Simulation summary

ScInZn$_3$O$_6$ (R3m, no. 160)
functional: LDA
unit cell volume (hexagonal axes, Z = 3): 398.4 Å³

TiBr$_2$ (P-3m1, no. 164)
functional: HSE06
unit cell volume: 93.33 Å³
number of formula units Z: 1

BiAu$_2$Sb$_3$ (R-3, no. 148)
functional: r2SCAN+rVV10
unit cell volume (hexagonal axes, Z = 6): 925.9 Å³

AuPd$_{12}$Ge$_3$ (P4/mmm, no. 123)
functional: PBEsol
unit cell volume (16 atoms): 234.5 Å³
volume per atom: 14.66 Å³

ordered Cd$_{0.5}$Hg$_{0.5}$S (P-4m2, no. 115)
functional: PBEsol
unit cell volume: 100.6 Å³
number of atoms in the cell: 4

Y$_2$AsBi (P4/mmm, no. 123)
functional: r2SCAN
unit cell volume (Z = 1): 112.8 Å³

LiInO (P4/mmm, no. 123)
functional: r2SCAN+rVV10
unit cell volume: 39.45 Å³
number of atoms in the cell: 3

KS$_8$ (I-4m2, no. 119)
functional: HSE06
unit cell volume (18 atoms): 559.9 Å³

Cu$_2$BiLaO$_2$Te$_2$ (P4mm, no. 99)
functional: r2SCAN
unit cell volume: 160.4 Å³
number of formula units Z: 1
volume per atom: 20.05 Å³

Be$_2$Zr$_3$Si$_2$Sb$_2$ (P-3m1, no. 164)
functional: r2SCAN
unit cell volume: 163.1 Å³
number of atoms in the cell: 9

BiCsF$_4$ (Cmc2$_1$, no. 36)
functional: rev-vdW-DF2
unit cell volume (24 atoms): 556.1 Å³

Y$_2$Sr$_2$O$_5$ (Pbam, no. 55)
functional: r2SCAN
unit cell volume (Z = 4): 558.7 Å³

Mg3Zn4Cd2Se9 (Cm)
functional: PET-MAD-S 1.6 (machine-learned potential)
unit cell volume: 905.6 Å³
number of atoms in the cell: 36

Zr$_5$C$_2$N$_3$ (R-3m, no. 166)
functional: r2SCAN
unit cell volume (hexagonal axes, Z = 3): 374.7 Å³
volume per atom: 12.49 Å³

Ni$_2$Cu$_2$ScLa (P-3m1, no. 164)
functional: PBEsol
unit cell volume (Z = 1): 101.3 Å³

Zr3Sn (Pm-3m)
functional: rSCAN
unit cell volume: 88.68 Å³
number of formula units Z: 1
volume per atom: 22.17 Å³